First-principles data

## monoclinic sodium tetrahydroxozincate(II) (Na2Zn(OH)4) (P2$_1$/c)
r2SCAN, harmonic, at constant volume results
harmonic heat capacity at 298 K by r2SCAN: 177 J/(mol K)

## willemite-II silicon nitride (Si3N4)
r2SCAN, harmonic, at constant volume results
harmonic heat capacity at 298 K by r2SCAN: 90.3 J/(mol K)
measured: Si3N4 (β, P63/m): heat capacity = 99.75 J/(mol K) (300 K)

## tetragonal TmTe$_2$ (P4/nmm)
r2SCAN+rVV10, harmonic, at constant volume results
harmonic heat capacity at 298 K by r2SCAN: 73.5 J/(mol K)

## cubic LaPdSb (F$\bar{4}$3m), element: Pd
r2SCAN, harmonic, at constant volume results
harmonic heat capacity at 298 K by r2SCAN: 73.2 J/(mol K)

## LiTl (Pm-3m), at: M
r2SCAN, harmonic, at constant volume results
harmonic heat capacity at 298 K by r2SCAN: 46.8 J/(mol K)

## wurtzite indium phosphide (InP)
r2SCAN, harmonic, at constant volume results
harmonic heat capacity at 298 K by r2SCAN: 45.0 J/(mol K)
measured: InP (zincblende, F-43m): heat capacity = 45.2 J/(mol K) (300 K, labelled c_v)

## Mg2ZnF6 (P321)
r2SCAN, harmonic, at constant volume results
harmonic heat capacity at 298 K by r2SCAN: 185.4 J/(mol K)

## Li2PbGeS4 (P4122)
r2SCAN, harmonic, at constant volume results
harmonic heat capacity at 298 K by r2SCAN: 184.8 J/(mol K)

## orthorhombic Ba$_2$Ge$_2$Se$_5$ (Pnma)
r2SCAN+rVV10, harmonic, at constant volume results
harmonic heat capacity at 298 K by r2SCAN: 216.0 J/(mol K)

## RbKPtP2 (Cmcm), element: Rb
r2SCAN+rVV10, harmonic, at constant volume results
harmonic heat capacity at 298 K by r2SCAN: 116.5 J/(mol K)

## monoclinic WNiB$_2$ (P2$_1$/m)
r2SCAN, harmonic, at constant volume results
harmonic heat capacity at 298 K by r2SCAN: 74.0 J/(mol K)

## MgGa2As2S4 (P-3m1)
r2SCAN+rVV10, harmonic, at constant volume results
harmonic heat capacity at 298 K by r2SCAN: 200.7 J/(mol K)